Simulation summary

With HSE06+SOC, we obtain for electrons in monoclinic Ag$_{2}$HgGeTe$_{3}$Se [Cm, no. 8] a Seebeck coefficient (1e+18 cm⁻³ doping, 300 K) of -216 uV/K, a Seebeck coefficient (1e+19 cm⁻³ doping, 300 K) of -103 uV/K and a Seebeck coefficient (1e+20 cm⁻³ doping, 300 K) of -56 uV/K.
Calculations on BaSrMg2 [Cm] with r2SCAN yield a 450 nm reflectance of 55 %, a 550 nm reflectance of 59 %, a 633 nm reflectance of 60 % and a 650 nm reflectance of 62 %.
With r2SCAN, we obtain for monoclinic YNb(PO$_{4}$)$_{2}$(SO$_{4}$) [Cc, no. 9] an E_above_hull of 42 meV atom⁻¹, a cohesive energy of 5.74 eV atom⁻¹ and a theoretical density of 2.95 g/cm^3.
With r²SCAN+rVV10, we obtain for CsSnI2Cl [Cm] a shortest Sn–Cl bond length of 2.60 angstrom, a shortest Sn–I bond length of 3.09 angstrom and a shortest Cs–Cl bond length of 3.99 angstrom.
With LDA, we obtain for rhombohedral ZnSnSbBi [R3m, no. 160] a lowest zone-center optical phonon frequency (negative if imaginary) of 30.45 cm-1.
With HSE06, we obtain for holes in hexagonal SmMgGa [P$\bar{6}$2m, no. 189] a (S²σ/τ)_max at T = 300 K of 1.9 ×10¹⁰ W/(m K² s), a (S²σ/τ)_max at T = 600 K of 5.8 ×10¹⁰ W/(m K² s) and a (S²σ/τ)_max at T = 900 K of 8.3 ×10¹⁰ W/(m K² s).
With r2SCAN, we obtain for K4NaZn3F12 [Im-3m] a J$_{s}$ of 0.043 T and a spin polarization at the Fermi level of -100 %.
With r²SCAN shifted to the HSE06 gap+SOC, we obtain for monoclinic K$_{2}$TeBr$_{6}$ a refractive index in the long-wavelength limit of 2.19, a clamped-ion dielectric permittivity ε(∞) of 4.81, an index of refraction at 589 nm of 2.42, a long-wavelength Δn of 0.007, a 589 nm birefringence of 0.010 and a lowest photon energy with direct absorption coefficient α$_{dir}$ ≥ 1 μm⁻¹ of 2.78 eV.
Calculations on triclinic ordered CuGa$_{0.75}$Al$_{0.25}$Se$_{2}$ [P1, no. 1] with r2SCAN (remark: signs depend on the cell's orientation) yield a piezoelectric constant d31 of 0.1 pC/N, a piezoelectric constant d32 of 0.1 pC/N, a piezoelectric constant d33 of -0.2 pC/N, a piezoelectric constant d34 of 0.1 pC/N, a piezoelectric constant d35 of -0.2 pC/N and a piezoelectric constant d36 of -0.1 pC/N.
With r²SCAN+U, we obtain for triclinic Rb$_{5}$Np$_{2}$Cl$_{12}$ [P$\bar{1}$, no. 2] a Rb 4p orbital occupancy per atom of 6.0, an occupied Rb 4p band center relative to the Fermi level of -10.12 eV, a Np 6d orbital occupancy per atom of 1.9, a Np 5f orbital occupancy per atom of 3.9, an occupied Np 5f band center relative to the Fermi level of -1.32 eV and a Cl 3p orbital occupancy per atom of 5.5.
Calculations on Al on Sn's site in SnTe3O8 [Ia-3] (in the growth that favours it most) with r²SCAN with HSE06 band edges (remark: further charges may be stable) yield an energy of formation for net charge 0 with the electron chemical potential at the VBM of 1.79 eV and an energy of formation for net charge -1 with the electron chemical potential at the VBM of 2.77 eV.
With r²SCAN+U, we obtain for mullite-type YMn2O5 (at a temperature of 300 K) a wavenumber below which vibrational modes carry 50% of the heat current of 78 cm-1 and a wavenumber below which vibrational modes carry 90% of the heat current of 194 cm-1.